Simulation summary

## C17H20F2N4O3S (P1, #1)
r²SCAN + spin-orbit coupling results
spin-splitting energy ΔE (VB): 0.00 meV
conduction-band spin splitting: 0.00 meV